## Ge₂S₃F₂ in No. 165
r²SCAN+rVV10 results
magnetic moment: 0.00 μB/formula unit

## MgSn₂As₂ in No. 166
r²SCAN+rVV10 results
total spin moment: 0.00 μB per formula unit

## CrAlHfN₃ in No. 107
BLYP results
remark: another spin order may be lower
net moment per formula unit: 2.56 μB

## Ca₂Mg(BO₃)₂ in No. 12
r²SCAN+rVV10 results
total spin moment per formula unit: 0.00 μB

## K2FeGaF7 in Imma
PBE+U results
magnetic moment per formula unit: 0.00 μB

## Hf2TiGa2 in P4/mbm
r²SCAN results
remark: other calculations of this phase find no net moment
net moment per formula unit: 2.12 μB

## BaCo₂Bi₂O₈ in No. 148
r²SCAN results
magnetic moment: 0.00 μB/formula unit

## gallium oxybromide in No. 59
r²SCAN results
net magnetic moment per formula unit: 0.00 μB